Calculated properties

When Ti2Ga (No. 189) is calculated with optPBE-vdW, the volume of the unit cell is 100.2 Å³, the number of formula units Z is 2 and the volume per atom is 16.70 Å³. We ran DFT-r2SCAN on Ba2HfO4 (No. 139) and found that its volume of the unit cell (Z = 2) is 235.0 Å³ and its volume per atom is 16.79 Å³. When tungsten diboride (WB2) (No. 12) is calculated with DFT-PBEsol, the volume of the unit cell is 108.7 Å³ and the number of atoms in the cell is 12. When Ag2GeSeS2 (No. 9) is calculated with DFT-r2SCAN, the volume of the unit cell is 554.9 Å³ and the number of formula units Z is 4. When WRu2Ni (No. 139) is calculated with HISS, the volume of the unit cell (Z = 2) is 104.9 Å³. When Sr16AcBi7Sc7TaO48 (P-1) is calculated with DFT-HSE06, the volume of the unit cell (Z = 1) is 1116 Å³ and the volume per atom is 13.95 Å³. When PbMgSe2 (No. 166) is calculated with SevenNet-0 (machine-learned potential), the volume of the unit cell (hexagonal axes, 12 atoms) is 303.9 Å³. When Y3BeB5 (No. 189) is calculated with DFT-PBE, the volume of the unit cell (Z = 1) is 114.8 Å³.